Computed values

Formula & Space group & Case & Functional & Remark & Result \\
\hline
Fe2RhBO6 & P212121 & (100) surface & HSE06, as a correction to r2SCAN+U & - & surface ionisation energy by HSE06 7.37 eV; surface electron affinity by HSE06 4.47 eV \\
K3 Sb1 Te3(11-20) surface & R3m, No. 160 & - & HSE06, as a correction to r2SCAN+rVV10 & - & surface ionisation energy by HSE06 3.51 eV; surface electron affinity by HSE06 at the most stable face 2.06 eV \\
Nb3 O20 V5(110) surface & P4, No. 75 & - & HSE06, as a correction to r2SCAN & a learned potential puts a cut that couldn't be used 0.47 J/m² lower & surface ionisation energy by HSE06 8.88 eV; surface electron affinity by HSE06 5.91 eV \\
Cr5 Mo1 O24 Sc4(001) surface & P1, No. 1 & - & HSE06, as a correction to r2SCAN+rVV10 & - & surface ionisation energy by HSE06 9.78 eV; surface electron affinity by HSE06 at the most stable face 6.62 eV \\
Cd1 Ga1 Sb1 Te1(11-20) surface & R3m, No. 160 & - & HSE06, as a correction to r2SCAN+rVV10 & - & surface ionisation energy by HSE06 5.08 eV; surface electron affinity by HSE06 4.21 eV \\
Nb3 O8 Tl1(100) surface & C2/m, No. 12 & against: water & HSE06, as a correction to r2SCAN+rVV10 & - & surface ionisation energy by HSE06 6.45 eV; surface electron affinity by HSE06 3.15 eV \\